With HSE06+D3, we obtain for vanadium(IV) sulfide [P6<sub>3</sub>/mmc] a mean atomic volume of 16.3 A^3/atom.